Calculated properties

r2SCAN+rVV10 gives TlSe-type thallium indium disulfide a lattice thermal conductivity along a at 300 K by the Boltzmann equation in r2SCAN of 0.41 W/(m K), a lattice thermal conductivity along b at 300 K by the Boltzmann equation in r2SCAN of 0.41 W/(m K), a lattice thermal conductivity along c at 300 K by the Boltzmann equation in r2SCAN of 2.07 W/(m K), a free path beyond which half of the heat is carried at 300 K by the Boltzmann equation in r2SCAN of 5.0 nm, a mean lattice thermal conductivity with one isotope of each element at 300 K by the Boltzmann equation in r2SCAN of 0.96 W/(m K) and a share of the heat-carrying phonons' scattering that is by four-phonon collisions at 300 K by the Boltzmann equation in r2SCAN of 36.6 %.